Simulation summary

| formula | symmetry | functional | remark | result |
|---|---|---|---|---|
| Sc₂SnGe | P2₁/m | r2SCAN | - | magnetic moment 0.00 μB/formula unit |
| CsCuZrSe₃ | Cmcm | r2SCAN+rVV10 | - | net magnetic moment 0.00 μB/formula unit |
| Pt₂SeCl₂ | Imm2 | r2SCAN+rVV10 | - | net moment 0.00 μB per formula unit |
| Ta₄Co₄Si₇ | I4/mmm | r2SCAN | - | magnetic moment 0.00 μB/formula unit |
| Sc3AsTe2 | C2/m | r2SCAN+rVV10 | - | net magnetic moment 0.00 μB per formula unit |
| KRhHg₃ | Pm3̄m | PBE | - | net moment 0.00 μB per formula unit |
| chalcopyrite LiGaTe₂ | - | r2SCAN | - | net magnetic moment per formula unit 0.00 μB |
| antifluorite Ag₂Te | - | PBE | - | net moment 0.00 μB per formula unit |
| Co₂Pt₃Zn | P4/mmm | r2SCAN | - | net magnetic moment 4.96 μB per formula unit |
| LiIn₂Al₂Sb₃Te₂ | I4̄m2 | r2SCAN+rVV10 | - | total magnetic moment 0.00 μB per formula unit |
| BaCoTeO₆ | P312 | r2SCAN+U+rVV10 | - | net magnetic moment 0.00 μB per formula unit |
| La2ZrN | Immm | r2SCAN+rVV10 | - | net moment per formula unit 0.00 μB |
| Li2MnTeO6 | R-3 | r2SCAN | - | total spin moment 0.00 μB/formula unit |
| RhCu | Pm3̄m | PBEsol | another spin order may be lower | net moment 0.87 μB per formula unit |
| MoCo8 | I4/mmm | PBEsol | - | net magnetic moment 8.91 μB/formula unit |
| Y₃VO₆ | R3 | r2SCAN | another spin order may be lower | total spin moment 2.0 μB/formula unit |